Computed values

r2SCAN run on sillenite Bi₁₂O₂₀Ti finished: density at 300 K = 8.80 g/cm³, static bulk modulus = 62 GPa, bulk modulus at 0 K = 60 GPa, bulk modulus at 300 K = 57 GPa, heat capacity at constant pressure at 300 K = 710 J/(mol K), specific heat at 300 K = 0.246 J/(g K) [experiment: density = 9.1 g/cm³ (sillenite, single crystal, pycnometry)]
r2SCAN run on In₈Li₄Sr (space group I4/mmm) finished: energy above hull = 34 meV/atom, cohesive energy = 2.46 eV/atom, states at Fermi level = 0.31 per eV per atom, unenhanced Sommerfeld coefficient = 9.6 mJ/(mol K²), density = 5.83 g/cm³